First-principles data

[DFT-PBEsol] mercury telluride (HgTe) [No. 216]: Grüneisen parameter at 300 K = 0.604, heat capacity at constant pressure (300 K) = 49.14 J/(mol K), S(298.15 K) = 106.24 J/(mol K); vs measured: Grüneisen parameter = -1.2 (limit T to 0 K, from thermal data), heat capacity = 53.8 J/(mol K) (300 K), standard entropy = 106.69 J/(mol K)
[DFT-PBEsol] CdHgTe2 [No. 115]: Grüneisen parameter at 300 K = 0.589, heat capacity at constant pressure (300 K) = 98.00 J/(mol K), S(298.15 K) = 201.20 J/(mol K)
[DFT-PBEsol] cubic cadmium sulfide (CdS) [No. 216]: Grüneisen parameter at 300 K = 0.453, heat capacity at constant pressure (300 K) = 46.32 J/(mol K), S(298.15 K) = 72.48 J/(mol K); vs measured: CdS (P63mc): heat capacity = 47.6 J/(mol K) (300 K), standard entropy = 74 J/(mol K) (298 K); CdS (wurtzite, P63mc): Grüneisen parameter = -0.8 (low-temperature limit, from thermal expansion)
[DFT-PBEsol] diamond cubic silicon (Si), 2 GPa: Grüneisen parameter at 300 K = 0.297, heat capacity at constant pressure (300 K) = 19.79 J/(mol K), S(298.15 K) = 19.50 J/(mol K); vs measured: Si (Fd-3m) at ambient pressure: Grüneisen parameter = 0.44 (single crystal, 300 K), standard entropy = 18.83 J/(mol K) (298.15 K); Si (cubic, Fd-3m) at ambient pressure: heat capacity = 19.7 J/(mol K) (300 K)